DFT (r2SCAN) predicts that YAgSe2 [P3m1, no. 156] has a net magnetic moment of 0.00 μB per formula unit.

DFT (r2SCAN) predicts that SrCa5Se [R3m, no. 160] has a total spin moment of 0.00 μB/formula unit.

r2SCAN+rVV10 gives Sn2Sb2Te3Se2 [P-3m1, no. 164] a total magnetic moment of 0.00 μB/formula unit.

BEEF-vdW gives CrPd5Cu2 [I4/mmm, no. 139] (remark: not the ground state) a total magnetic moment per formula unit of 3.18 μB.